the barium titanium vanadium oxide Ba2TiVO6 (I4/mmm, tetragonal) was studied in r2SCAN+U, where its magnetic moment per atom equals 0.00 μB per atom. Within DFT-r2SCAN, Pd2CuBi (P4/mmm) is found to have a small-sphere absorption in water over the 400–700 nm range of 17 μm²/μm³ and a small-sphere absorption in water over the 700–1350 nm range of 4.0 μm²/μm³. intermetallic Ti4Zn2In5 (P2/m, monoclinic) was studied in DFT-r2SCAN, where its electron occupation of the 3d subshell per titanium atom equals 3.0, its mean energy of the filled titanium 3d states measured from the Fermi level equals -1.33 eV, its electron occupation of the 3d subshell per zinc atom equals 9.9, its mean energy of the filled zinc 3d states measured from the Fermi level equals -7.52 eV, its electron occupation of the 5s subshell per indium atom equals 1.1 and its mean energy of the filled indium 5s states measured from the Fermi level equals -6.08 eV. Within DFT-r2SCAN, intermetallic Co3Ni4Ir2 (C2/m, monoclinic) is found to have a local magnetic moment on Ir of 0.88 Bohr magnetons. Within DFT-r2SCAN, intermetallic ZrInAl (I4_1/amd, tetragonal) is found to have an absorptive part of the interband relative permittivity at 0.5 eV of 40, an absorptive part of the interband relative permittivity at 0.75 eV of 40, an absorptive part of the interband relative permittivity at 1 eV of 37, an absorptive part of the interband relative permittivity at 1.25 eV of 25, an absorptive part of the interband relative permittivity at 1.5 eV of 25 and an absorptive part of the interband relative permittivity at 2 eV of 20. A random alloy of InGaP (In content 10.8%) (F-43m, cubic) was studied in r2SCAN+rVV10, where its cell volume per atom equals 20.6 Å³/atom. ordered MnP0.25As0.75 (Pm, monoclinic) (+3.6% uniaxial deformation along [001]) was studied in PBEsol+DMFT, where its maximum long-time d-shell magnetic moment in the paramagnetic phase equals 1.477 Bohr magnetons, its largest instantaneous d-shell moment m_inst equals 2.354 Bohr magnetons and its quasiparticle mass enhancement factor m*/m_b equals 2.981. the copper gallium telluride CuGaTe2 (R3m, rhombohedral) was studied in r2SCAN+rVV10, where its Cu-projected ⟨ω_ph⟩ equals 133 cm-1, its Ga-projected ⟨ω_ph⟩ equals 151 cm-1 and its Te-projected ⟨ω_ph⟩ equals 115 cm-1. Zn2SnSb2 (I4cm) was studied in r2SCAN+rVV10, where its shear modulus equals 24.7 GPa, its tensile modulus equals 64.1 GPa, its negative ratio of transverse to axial strain equals 0.30, its calculated density equals 6.54 g/cm3, its modulus of hydrostatic compression equals 53.1 GPa and its universal elastic anisotropy index equals 0.20. Within DFT-r2SCAN, PtCuAl (C2/m) is found to have an incompressibility of 182 GPa. Within r2SCAN + SOC, the potassium chromium oxide K2CrO3 (C2/c, monoclinic) is found to have a magnetocrystalline anisotropy coefficient of 0.037 MJ/m³, a magneto-crystalline anisotropy energy E_MCA of 0.021 meV per magnetic atom and a net spin magnetization of 0.25 T. Within PET-OMat-S (machine-learned potential), Al4N3P (P-43m) is found to have a Voigt–Reuss–Hill shear modulus of 82.63 GPa, an aggregate Young's modulus Y (VRH) of 210.4 GPa, an elastic tensor component C11 of 225.9 GPa, an elastic tensor component C12 of 119.1 GPa, an elastic tensor component C44 of 110.7 GPa and a VRH Poisson's ratio of 0.273. Within r2SCAN with HSE06 band edges, the Ag_Hg defect in Ag2HgGeS4 (Pc, monoclinic) (growth conditions most conducive to defect formation) (remark: further charges may be stable) is found to have an E_form at the VBM (q = -1) of 0.85 eV. Within DFT-r2SCAN, RhCu3Ga3 (P63/m) is found to have an unscreened Drude plasma energy of 5.28 eV, a smallest principal value of unscreened ħω_p of 4.32 eV, a ħω of the lowest plasmon of 16.24 eV, a localized surface plasmon resonance quality factor −ε_1/ε_2 at 633 nm of 0.18, a percentage of solar radiation absorbed by an opaque slab of 37 % and a light transmittance τ_v of a 10 nm layer of 28 %. NaV(SO4)2 (R-3) was studied in DFT-HSE06, where its calculated direct band gap equals 3.51 eV. Within DFT-r2SCAN, intermetallic LaY3Pd2 (Pmc2_1, orthorhombic) is found to have an electron occupation of the 5d subshell per lanthanum atom of 2.3, a mean energy of the filled lanthanum 5d states measured from the Fermi level of -1.56 eV, an electron occupation of the 4f subshell per lanthanum atom of 0.1, a mean energy of the filled lanthanum 4f states measured from the Fermi level of -1.80 eV, an electron occupation of the 4d subshell per yttrium atom of 2.0 and a mean energy of the filled yttrium 4d states measured from the Fermi level of -1.55 eV. Within DFT-HSE06, the lithium strontium protactinium selenide Li3Sr2PaSe6 (C2/m, monoclinic) is found to have a calculated bandgap of 2.75 eV. Within DFT-r2SCAN, the strontium hafnium palladium antimonide Sr2HfPd3Sb4 (P-4m2, tetragonal) is found to have a N_4d(E_F) of Sr in states/(eV·Sr atom) of 0.26, a N_5d(E_F) of Hf in states/(eV·Hf atom) of 1.89, a N_4d(E_F) of Pd in states/(eV·Pd atom) of 0.16, a N_5s(E_F) of Sb in states/(eV·Sb atom) of 0.022 and a N_5p(E_F) of Sb in states/(eV·Sb atom) of 0.14. The neutral V_O defect in Sr6YCr(BO3)6 (R-3, rhombohedral) (Wyckoff position 18f (0.04, 0.16, 0.39), in the O-rich limit) was studied in r2SCAN+U, where its variation of the total magnetic moment equals 0.0 Bohr magnetons. Within r2SCAN + SOC, electrons in scandium tantalum iridium antimonide ScTaIr2Sb2 (Pmn2_1, orthorhombic) (remark: The undoped crystal's own electrons and holes change the coefficient by 10 μV/K or more up to 10¹⁹ per cm³ at 900 K, and the second set's often at heavier doping and lower temperature too. Those values hang on the gap, and on giving electrons and holes the same relaxation time. HSE06 gives these bands a gap of 1.12 eV) is found to have a (PF/τ)_max (300 K) of 4.5 ×10¹⁰ W/(m K² s), a (PF/τ)_max (600 K) of 14 ×10¹⁰ W/(m K² s) and a (PF/τ)_max (900 K) of 24 ×10¹⁰ W/(m K² s). the rubidium sodium cerium telluride Rb4NaCe3Te8 (R-3m, rhombohedral) was studied in r2SCAN+rVV10, where its DOS at E_F with SOC equals 0.70 per eV per atom. K migration by the interstitial mechanism in InGaAs2 (ordered zinc-blende, charge +1) was studied in RPA+ on r2SCAN's orbitals, where its barrier to long-range migration in 3D equals 1.01 eV. Within DFT-r2SCAN, intermetallic Ru4InSn6 (I-42m, tetragonal) is found to have a ΔE_f of -0.10 eV per atom. the calcium nickel iridium germanide Ca2Ni4IrGe3 (P-4m2, tetragonal) was studied in DFT-r2SCAN, where its DOS at E_F with SOC equals 0.83 per eV per atom.